DFT results

According to r²SCAN+rVV10, MnCdS2 (manganese cadmium sulfide) [P-4m2] (remark: not the ground state) has a threshold energy for strong absorption (10 per micrometer) of 3.030 eV, a reflectivity R(λ = 589 nm) of 23.27 %, a n at 589 nm of 2.862, an optical extinction coefficient at a wavelength of 589 nm of 0.053, a n at 193 nm of 2.240 and an optical extinction coefficient at a wavelength of 193 nm of 1.594.
At the DD-r²SCANH level, CaLa2HfO6 (calcium lanthanum hafnium oxide) [R-3] shows a threshold energy for strong absorption (10 per micrometer) of 7.296 eV, a reflectivity R(λ = 589 nm) of 10.13 %, a n at 589 nm of 1.934, an optical extinction coefficient at a wavelength of 589 nm of 0.000, a n at 193 nm of 2.321 and an optical extinction coefficient at a wavelength of 193 nm of 0.000.
At the HSE06 level, wolframite-type nickel molybdate [P2/c] shows a threshold energy for strong absorption (10 per micrometer) of 3.736 eV, a reflectivity R(λ = 589 nm) of 19.90 %, a n at 589 nm of 2.611, an optical extinction coefficient at a wavelength of 589 nm of 0.000, a n at 193 nm of 2.092 and an optical extinction coefficient at a wavelength of 193 nm of 1.471.
According to SCAN+rVV10, CaHF (calcium hydride fluoride) [P4_222] has a threshold energy for strong absorption (10 per micrometer) of 4.188 eV, a reflectivity R(λ = 589 nm) of 7.170 %, a n at 589 nm of 1.731, an optical extinction coefficient at a wavelength of 589 nm of 0.000, a n at 193 nm of 2.096 and an optical extinction coefficient at a wavelength of 193 nm of 0.623.
According to PBE0, Li2InGaS4 [I-42m] has a threshold energy for strong absorption (10 per micrometer) of 4.859 eV, a reflectivity R(λ = 589 nm) of 13.34 %, a n at 589 nm of 2.151, an optical extinction coefficient at a wavelength of 589 nm of 0.000, a n at 193 nm of 2.778 and an optical extinction coefficient at a wavelength of 193 nm of 1.100.
At the HSE06 level, Ba3AsPS8 [P3m1] shows a threshold energy for strong absorption (10 per micrometer) of 4.103 eV, a reflectivity R(λ = 589 nm) of 15.80 %, a n at 589 nm of 2.320, an optical extinction coefficient at a wavelength of 589 nm of 0.000, a n at 193 nm of 2.869 and an optical extinction coefficient at a wavelength of 193 nm of 1.163.
At the PBEsol level, NaBe2Zn2P3 (sodium beryllium zinc phosphide) [C2/m] (R-3m order with 67% unlike pairs) shows a threshold energy for strong absorption (10 per micrometer) of 2.388 eV, a reflectivity R(λ = 589 nm) of 33.28 %, a n at 589 nm of 3.685, an optical extinction coefficient at a wavelength of 589 nm of 0.380, a n at 193 nm of 1.047 and an optical extinction coefficient at a wavelength of 193 nm of 2.600.
According to r2SCAN, carbon replacing germanium in ordered Ge1.5Si1.5N4 [P-6] (1 in 6) has a threshold energy for strong absorption (10 per micrometer) of 5.204 eV, a reflectivity R(λ = 589 nm) of 13.32 %, a n at 589 nm of 2.149, an optical extinction coefficient at a wavelength of 589 nm of 0.000, a n at 193 nm of 2.612 and an optical extinction coefficient at a wavelength of 193 nm of 0.587.
According to HSE06, Zn3InAlSe6 (zinc indium aluminum selenide) [R3] has a threshold energy for strong absorption (10 per micrometer) of 3.780 eV, a reflectivity R(λ = 589 nm) of 19.15 %, a n at 589 nm of 2.556, an optical extinction coefficient at a wavelength of 589 nm of 0.000, a n at 193 nm of 2.450 and an optical extinction coefficient at a wavelength of 193 nm of 1.672.
According to r2SCAN, Al4CO4 [Cmc21] (+6.75% shear strain between [010] and [100]) has a threshold energy for strong absorption (10 per micrometer) of 5.522 eV, a reflectivity R(λ = 589 nm) of 8.395 %, a n at 589 nm of 1.816, an optical extinction coefficient at a wavelength of 589 nm of 0.000, a n at 193 nm of 2.287 and an optical extinction coefficient at a wavelength of 193 nm of 0.393. Measurements on unstrained Al4CO4 (orthorhombic) find a refractive index of 1.985 (at 589 nm, least principal value).
At the r2SCAN level, HfSi3C4 [P-43m] (Imm2 order with 50% unlike pairs) shows a threshold energy for strong absorption (10 per micrometer) of 3.060 eV, a reflectivity R(λ = 589 nm) of 28.60 %, a n at 589 nm of 3.299, an optical extinction coefficient at a wavelength of 589 nm of 0.000, a n at 193 nm of 2.748 and an optical extinction coefficient at a wavelength of 193 nm of 2.323.
According to PBEsol, Na4AlGaF10 [C2/m] (+5.4% shear strain between [100] and [010]) has a threshold energy for strong absorption (10 per micrometer) of 6.776 eV, a reflectivity R(λ = 589 nm) of 2.574 %, a n at 589 nm of 1.382, an optical extinction coefficient at a wavelength of 589 nm of 0.000, a n at 193 nm of 1.593 and an optical extinction coefficient at a wavelength of 193 nm of 0.082.
At the TASK level, cubic perovskite barium stannate shows a threshold energy for strong absorption (10 per micrometer) of 6.294 eV, a reflectivity R(λ = 589 nm) of 10.36 %, a n at 589 nm of 1.949, an optical extinction coefficient at a wavelength of 589 nm of 0.000, a n at 193 nm of 2.191 and an optical extinction coefficient at a wavelength of 193 nm of 0.171. As measured, it has a refractive index of 1.92 (single crystal, at 1800 nm, melt-grown).
According to r²SCAN0, FeSi-type RuGe (+0.75% uniaxial strain along [001]) (remark: doubtful) has a threshold energy for strong absorption (10 per micrometer) of 1.363 eV, a reflectivity R(λ = 589 nm) of 46.48 %, a n at 589 nm of 4.852, an optical extinction coefficient at a wavelength of 589 nm of 1.421, a n at 193 nm of 2.733 and an optical extinction coefficient at a wavelength of 193 nm of 2.195.